Calculated properties

crystal; space group; case; method; E_opt (first bright exciton) [eV]
trigonal SrPtWO6; P312; -; HSE06+BSE; 2.621
monoclinic C6Br4O6Ru2; C2/m; +3.6% shear strain between [100] and [010]; HSE06+BSE; 2.328
C10H14O4Pt; P-1; -; HSE06+BSE; 2.912
trigonal CaRhO6Br; P312; -1.2% biaxial strain in the (0001) plane; HSE06+BSE; 2.124
cubic krypton; Fm-3m; -; HSE06+BSE; 6.593